Ga3Pd2Sr3 (space group Cmcm, #63) by DFT (r2SCAN) → unscreened Drude ħω_p 3.21 eV, minimum unscreened ħω_p over polarizations 1.62 eV, lowest plasmon energy ħω_pl 11.17 eV, plasmonic quality factor −ε1/ε2 at 633 nm 0.53, fraction of incident sunlight absorbed by an opaque specimen 36 %, luminous transmittance of a 10 nm thick film 39 %
Mg2YLa (space group Fm-3m, #225) by DFT (r2SCAN) → unscreened Drude ħω_p 3.15 eV, lowest plasmon energy ħω_pl 4.89 eV, optical transparency window width ΔE above the plasmon 0.00 eV, plasmonic quality factor −ε1/ε2 at 633 nm 0.17, fraction of incident sunlight absorbed by an opaque specimen 42 %, luminous transmittance of a 10 nm thick film 28 %
AlRu2Ge (space group P4/mmm, #123) by DFT (r2SCAN) → unscreened Drude ħω_p 6.64 eV, minimum unscreened ħω_p over polarizations 6.34 eV, lowest plasmon energy ħω_pl 1.66 eV, optical transparency window width ΔE above the plasmon 0.00 eV, fraction of incident sunlight absorbed by an opaque specimen 44 %, luminous transmittance of a 10 nm thick film 41 %
MoSi (space group P4/nmm) by DFT (r2SCAN) → unscreened Drude ħω_p 3.84 eV, minimum unscreened ħω_p over polarizations 3.48 eV, lowest plasmon energy ħω_pl 22.69 eV, fraction of incident sunlight absorbed by an opaque specimen 46 %, luminous transmittance of a 10 nm thick film 18 %, hyperbolic bandwidth 0.00 eV
NiCaBa (space group P2_1/m, #11) by r2SCAN+rVV10 → unscreened Drude ħω_p 1.96 eV, minimum unscreened ħω_p over polarizations 1.88 eV, lowest plasmon energy ħω_pl 6.00 eV, plasmonic quality factor −ε1/ε2 at 633 nm 0.36, fraction of incident sunlight absorbed by an opaque specimen 45 %, luminous transmittance of a 10 nm thick film 40 %
Sn2AgSc (space group P4/mmm, #123) by DFT (r2SCAN) → unscreened Drude ħω_p 5.63 eV, minimum unscreened ħω_p over polarizations 5.40 eV, lowest plasmon energy ħω_pl 13.35 eV, plasmonic quality factor −ε1/ε2 at 633 nm 0.34, fraction of incident sunlight absorbed by an opaque specimen 33 %, luminous transmittance of a 10 nm thick film 20 %
Ga2Cu2Ba (space group C2/c, #15) by DFT (r2SCAN) → unscreened Drude ħω_p 2.96 eV, minimum unscreened ħω_p over polarizations 2.60 eV, lowest plasmon energy ħω_pl 11.07 eV, plasmonic quality factor −ε1/ε2 at 633 nm 0.13, fraction of incident sunlight absorbed by an opaque specimen 44 %, luminous transmittance of a 10 nm thick film 30 %
Ca2PtAl4Ge2 (space group I4/mmm) by DFT (r2SCAN) → unscreened Drude ħω_p 1.66 eV, minimum unscreened ħω_p over polarizations 1.02 eV, lowest plasmon energy ħω_pl 15.21 eV, fraction of incident sunlight absorbed by an opaque specimen 55 %, luminous transmittance of a 10 nm thick film 21 %, hyperbolic bandwidth 0.00 eV